ordered In<sub>0.5</sub>Ga<sub>0.5</sub>S<sub>0.5</sub>Se<sub>0.5</sub> (space group No. 160) by PET-OMAD-S+D3(BJ) (machine-learned potential) -> volume of the unit cell (hexagonal axes, 12 atoms) 281.2 Å³
Ta<sub>2</sub>FeTeS<sub>5</sub> (space group No. 8) by rVV10 -> volume of the unit cell 378.7 Å³, number of formula units Z 2
NbCoLaCaO<sub>6</sub> (space group No. 7) by HSE06 -> cell volume V (Z = 2) 247.0 Å³
In<sub>2</sub>SrBa<sub>2</sub> (space group No. 164) by vdW-DF3-opt2 -> unit cell volume 207.2 Å³, number of atoms in the cell 5
Ga<sub>5</sub>Ni<sub>2</sub>Pt<sub>2</sub>Ru (space group No. 99) by r2SCAN -> unit cell volume (10 atoms) 134.2 Å³
PbNi<sub>2</sub>BaSi (space group No. 107) by LDA -> unit cell volume (10 atoms) 202.7 Å³
NiAs-type BiRh by LDA -> unit-cell volume 80.96 Å³, number of atoms in the cell 4
orthorhombic platinum silicide (space group No. 62) by PET-OMat-S (machine-learned potential) -> unit cell volume (8 atoms) 122.5 Å³